DFT results

We ran DFT (r2SCAN) on a neutral interstitial oxygen atom in tetragonal magnesium silicide (space group P4/nmm) (supercell size: 24 atoms) and found that its maximum change in position of a host atom is 0.313 angstrom.
We ran DFT (r2SCAN) on a neutral Se interstitial in Ba3MgY3Se8 (space group R-3m) (30-atom cell) and found that its maximum change in position of a host atom is 2.475 angstrom.
We ran hybrid DFT (HSE06) on a neutral interstitial lithium atom in monoclinic aluminium vanadate (space group P2/c) (supercell size: 24 atoms) and found that its maximum change in position of a host atom is 0.200 angstrom.
We ran DFT (r2SCAN) on a neutral selenium self-interstitial in triclinic K$_{2}$B$_{2}$Se$_{7}$ (space group P-1) (supercell size: 44 atoms) and found that its maximum change in position of a host atom is 0.322 angstrom.